* W4Ru (I4/mmm): MACE-MPA-0 (machine-learned potential) cell volume per atom 15.5 A^3/atom